DFT results

Task: estimate the optB86b-vdW result for TeSeI2 (R3m).
Answer: net magnetic moment 0.00 μB/formula unit

Task: estimate the HSE06 result for CoErC (P42/mmc) (remark: other calculations of this phase find no net moment).
Answer: magnetic moment per formula unit 4.63 μB

Q: What does r2SCAN+rVV10 give for HfSc2N (Immm)?
A: The total spin moment is 0.00 μB per formula unit.

Q: What does r2SCAN+rVV10 give for SnMnAg2S4 (I-42m)?
A: The magnetic moment is 0.00 μB/formula unit.

Task: estimate the HSE06 result for Ge13Si4 (Fd-3m).
Answer: magnetic moment 0.00 μB/formula unit

Task: estimate the r²SCAN result for CuNi5Ge3 (P63/mcm).
Answer: total magnetic moment 0.00 μB per formula unit

Task: estimate the r2SCAN+rVV10 result for Mn7As3 (I4/mmm).
Answer: total magnetic moment per formula unit 0.00 μB

Q: What does r²SCAN give for WCu2O4 (C2/c)?
A: The total magnetic moment is 0.00 μB/formula unit.

Q: What does TM give for Ir3FeHf2 (Cmmm) (remark: another spin order may be lower)?
A: The total spin moment is 2.74 μB/formula unit.

Task: estimate the r2SCAN+rVV10 result for Ta7W (R-3m).
Answer: total spin moment per formula unit 0.00 μB

Q: What does r²SCAN give for In8Cd4Pt5 (Amm2)?
A: The magnetic moment is 0.00 μB/formula unit.

Task: estimate the PBE result for CoCs3Cl5 (I4/mcm).
Answer: magnetic moment per formula unit 3.00 μB

Q: What does optB88-vdW+U give for CoNiTi2O6 (R3) (remark: not the ground state)?
A: The total magnetic moment is 4.92 μB per formula unit.

Q: What does r²SCAN give for MnTaGe (P-62m) (remark: the magnetic order is undecided)?
A: The total spin moment is 0.82 μB per formula unit.

Task: estimate the PBEsol result for FePt4PdP (P4/mmm).
Answer: net moment 0.00 μB per formula unit

Task: estimate the r2SCAN+rVV10 result for Ag4BrF2 (P4/mmm).
Answer: magnetic moment 0.00 μB per formula unit

Q: What does r2SCAN+rVV10 give for Sn2TlSe3 (Immm)?
A: The magnetic moment is 0.00 μB per formula unit.

Q: What does PBEsol give for Na2SrGeSb2P6O24 (C2/c)?
A: The net moment per formula unit is 0.00 μB.

Task: estimate the r2SCAN+rVV10 result for Sn2Rb2O3 (R-3m).
Answer: magnetic moment 0.00 μB/formula unit

Task: estimate the r²SCAN result for In2Sc2N (R-3m).
Answer: total magnetic moment per formula unit 0.00 μB

Task: estimate the r2SCAN+rVV10 result for GaNH2F2 (C2/m).
Answer: total magnetic moment 0.00 μB/formula unit

Q: What does PBEsol+SOC give for Pt6Ti2B (Fm-3m) (remark: another spin order may be lower)?
A: The net moment per formula unit is 2.22 μB.

Q: What does HSE06 give for Ti3SrO7 (P21/m)?
A: The magnetic moment is 0.00 μB per formula unit.

Task: estimate the r2SCAN+D3(BJ) result for VTi2S4Te2 (P3m1) (remark: another spin order may be lower).
Answer: magnetic moment 1.11 μB per formula unit